| Compound | Space group | Case | Method | Electric field gradient V_zz at the Ta site [10²¹ V/m²] | Ta quadrupolar asymmetry parameter η_Q | ¹⁸¹Ta quadrupole coupling constant [MHz] | Highest ¹⁸¹Ta NQR frequency [MHz] |
|---|---|---|---|---|---|---|---|
| TaGe2 | I4/mcm | element: Ta | r2SCAN+rVV10 | -21.26 | 0.00 | 1629.67 | 349.21 |